compound, symmetry, case, method, result
La2OS2, P21/c, -, HSE06, HSE06 BTE lattice thermal conductivity κL in the best-conducting direction at 300 K 3.54 W/mK
α-Sr3(PO4)2, -, temperature: 300, HSE06, "HSE06 BTE lattice thermal conductivity κL in the best-conducting direction at 300 K 1.72 W/mK; direction-averaged LTC in the isotopically pure limit at 300 K (phonon BTE at the HSE06 level) 1.50 W/mK; fraction of the scattering of heat-carrying phonons arising from four-phonon (4ph) processes in an HSE06 Boltzmann transport calculation at 300 K 28.4 %; HSE06 BTE mean free path Λ50 at 50% thermal conductivity accumulation at 300 K 3.4 nm; lattice contribution to the a-axis thermal conductivity at 300 K (HSE06 + BTE) 1.39 W/mK; κph,b (300 K, HSE06 BTE) 1.39 W/mK"